Simulation summary

crystalline Hf3WN4/amorphous HfO2 by DFT (r2SCAN) (remark: a learned potential made the glass; this method failed its lab check) => effective work function 4.389 eV
LiSrBi [Pnma] by r²SCAN with spin–orbit coupling (remark: The undoped crystal's own electrons and holes change the coefficient by 10 μV/K or more up to 10¹⁸ per cm³ at 600 K and up to 10¹⁹ at 900 K, and the second set's often at heavier doping and lower temperature too. Those values hang on the gap, and on giving electrons and holes the same relaxation time. r2SCAN usually makes a gap too narrow) => undoped Seebeck coefficient (c, 300 K) 441 μV/K, undoped Seebeck coefficient (c, 600 K) 143 μV/K, undoped Seebeck coefficient (c, 900 K) 72 μV/K
Pd2Ag2Au7 [Immm, No. 71] by DFT (r2SCAN) => states at the Fermi level 0.31 per eV per atom
dicobalt germanide [P4/nmm, No. 129], Ge_Co⁰ center (9-fold site), supercell of 24 atoms by DFT (r2SCAN) => density of states within about 0.4 eV of the Fermi level 0.772 states/eV per atom, spin polarisation near the Fermi level -48.55 %, net spin moment of the cell 14.29 μB, largest spin moment on one atom 1.426 μB
rhombohedral KYS2(10-14)/tetragonal BaTiO3(210) stack, lattice match 4 by r²SCAN+rVV10 => work of separation 0.882 J/m², shortest distance across 2.27 Å, interface dipole 0.542 eV
C22H26O4 [P-1] by hybrid DFT (HSE06) => theoretical least direct gap 3.60 eV, theoretical band gap with spin-orbit coupling 3.60 eV
SrAl2SiO3N2 (001) [P2_12_12_1, No. 19], top layer O, then SrAlO by DFT (r2SCAN) => surface energy 1.48 J/m²
cubic yttrium sesquioxide, (Ge_Y + Ge_Y) complex by hybrid DFT (HSE06) (remark: some electrons of Ge_Y–Ge_Y(-4) may be the host's own; the host may rearrange around Ge_Y–Ge_Y(-4); some electrons of Ge_Y(-3) may be the host's own) => binding energy (positive if they attract) (Fermi level at the conduction band's bottom) -0.76 eV